Simulation summary

Within r2SCAN meta-GGA, Rh3PtB4 (C222) is found to have a unit cell volume of 210.0 Å³ and a number of formula units Z of 2.
rutile germanium oxide (P4_2/mnm) was studied in PET-OMAD-S (machine-learned potential), where its unit cell volume (6 atoms) equals 56.52 Å³.
LaOCl (P4/nmm) was studied in DFT (PBEsol), where its unit cell volume equals 113.3 Å³ and its number of atoms in the cell equals 6.
Within HSE06 hybrid DFT, Si3Ge (C2/m) is found to have a unit cell volume (16 atoms) of 331.6 Å³.
Within PET-OMat-S (machine-learned potential), In3GaN4 (I-42m) is found to have a unit-cell volume of 238.4 Å³ and a number of formula units Z of 2.
Ho3Tl4 (R-3) was studied in r2SCAN meta-GGA, where its cell volume (hexagonal axes) equals 1105 Å³, its number of atoms in the cell equals 42 and its volume per atom equals 26.30 Å³.
CuHg3Te4 (I-42m) was studied in DFT (PBE), where its cell volume (16 atoms) equals 534.2 Å³ and its volume per atom equals 33.39 Å³.
Within r2SCAN meta-GGA, Ca2MgI6 (P-31m) is found to have a cell volume (9 atoms) of 345.0 Å³ and a volume per atom of 38.33 Å³.
Within r2SCAN meta-GGA, Sc3WRu4 (P4/mmm) is found to have a cell volume (Z = 1) of 127.4 Å³.
Ti4CrN5 (I4/mmm) was studied in DFT (PBEsol), where its unit cell volume equals 183.0 Å³ and its number of atoms in the cell equals 20.
Within MACE-MPA-0 (machine-learned potential), InTl2GaSe4 (P2/m) is found to have a cell volume V of 212.6 Å³, a number of formula units Z of 1 and a volume per atom of 26.58 Å³.
AuCd-type MoIr was studied in HSE06 hybrid DFT, where its volume of the unit cell (Z = 2) equals 57.95 Å³ and its volume per atom equals 14.49 Å³.
Sr3TaF11 (P2_1/c) was studied in r²SCAN+rVV10, where its volume of the unit cell equals 832.2 Å³ and its number of formula units Z equals 4.
NiScO2 (R-3m) was studied in r²SCAN+U, where its unit cell volume (hexagonal axes, 12 atoms) equals 153.7 Å³ and its volume per atom equals 12.81 Å³.
Within r2SCAN meta-GGA, MoPd3Pt3 (P6_3/m) is found to have a cell volume of 210.7 Å³ and a number of atoms in the cell of 14.
rock-salt silver(I) chloride (Fm-3m) was studied in DFT (PBEsol), where its unit cell volume equals 161.4 Å³ and its number of formula units Z equals 4.
sodium bismuth disulfide (NaBiS2) (R3m) was studied in TM, where its unit cell volume (hexagonal axes, 12 atoms) equals 285.1 Å³.
CaAlSiH (P3m1) was studied in r²SCAN+rVV10, where its conventional cell volume equals 69.08 Å³, its number of atoms in the cell equals 4 and its volume per atom equals 17.27 Å³.
Within HISS, WPtAg (P4/nmm) is found to have a volume of the unit cell of 95.35 Å³, a number of formula units Z of 2 and a volume per atom of 15.89 Å³.
Within r²SCAN+D4, NH4Cl5 (Imm2) is found to have a unit-cell volume (Z = 2) of 398.0 Å³.
Within PET-OMAD-S (machine-learned potential), YCuHfS4 (Imma) is found to have a cell volume V (Z = 4) of 579.3 Å³.
Within r²SCAN+rVV10, Li2GeS3 (Cmc21) is found to have a cell volume V (Z = 4) of 482.4 Å³.
Within MACE-MPA-0 (machine-learned potential), MgZnGa4O8 (F-43m) is found to have a volume of the conventional unit cell of 603.6 Å³, a number of atoms in the cell of 56 and a volume per atom of 10.78 Å³.
Within r2SCAN meta-GGA, CdHg2Te3 (I-4m2) is found to have a cell volume (Z = 2) of 425.1 Å³.